Computed values

| formula | space group | functional | result |
|---|---|---|---|
| Ra2H2Te | I4/mmm | r²SCAN+rVV10 | shortest Ra–H bond length 2.74 Å; shortest Ra–Te bond length 3.76 Å |
| Ni7Th2 | R-3m, rhombohedral | DFT-r2SCAN | minimum Ni–Ni interatomic distance 2.45 Å; shortest Th–Ni bond length 2.81 Å |
| VTi2 | Cmmm, orthorhombic | DFT-r2SCAN | minimum Ti–Ti interatomic distance 2.70 Å; shortest Ti–V bond length 2.73 Å |
| Ba4N2IBr | R-3m | r²SCAN+rVV10 | shortest Ba–N bond length 2.80 Å; shortest Ba–Br bond length 3.43 Å; shortest Ba–I bond length 3.62 Å |
| GaInCuAgTe4 | I-4, tetragonal | r²SCAN+rVV10 | shortest Cu–Te bond length 2.57 Å; shortest Ga–Te bond length 2.63 Å; shortest Ag–Te bond length 2.76 Å; shortest In–Te bond length 2.81 Å |
| SrRh2Ir | R-3m | DFT-r2SCAN | shortest Rh–Ir bond length 2.54 Å; shortest Sr–Ir bond length 3.15 Å; shortest Sr–Rh bond length 3.16 Å |
| IrSc2O6 | P42/mnm, tetragonal | DFT-r2SCAN | shortest Ir–O bond length 1.92 Å; shortest Sc–O bond length 2.08 Å |
| Al2Pd7Ba3 | R-3m, rhombohedral | DFT-r2SCAN | shortest Pd–Al bond length 2.51 Å; minimum Pd–Pd interatomic distance 2.84 Å; shortest Ba–Al bond length 3.34 Å; shortest Ba–Pd bond length 3.36 Å |
| Rh4MnV3 | Pmc21, orthorhombic | DFT-r2SCAN | shortest V–Mn bond length 2.45 Å; minimum V–V interatomic distance 2.52 Å; shortest V–Rh bond length 2.58 Å |